{"formula": "rhombohedral scandium oxide", "sg": "R-3c, No. 167", "case": "evaluated at temperature T = 600 K", "xc": "DFT (r2SCAN)", "third- to second-order force ratio F3/F2 in percent at classical thermal displacements": 20, "100 × τ_4ph⁻¹/τ_total⁻¹ for heat-carrying modes": 7, "percentage of lattice thermal conductivity from wave-like tunnelling": 11}
{"formula": "rhombohedral B2NP", "sg": "R3m, No. 160", "case": "(0001)-plane biaxial strain: +0.75%", "xc": "SOGGA", "volume per atom [A^3/atom]": 8.7}
{"formula": "trigonal CsGeBiI6", "sg": "P312, No. 149", "xc": "HISS", "remark": "without LO-TO splitting", "highest-frequency Γ mode without LO–TO splitting [1/cm]": 150}
{"formula": "orthorhombic Y4ZnGa3", "sg": "Imm2, No. 44", "xc": "BEEF-vdW", "electronic DOS in a window of about ±0.2 eV centered on the Fermi energy [states/eV per atom]": 0.948}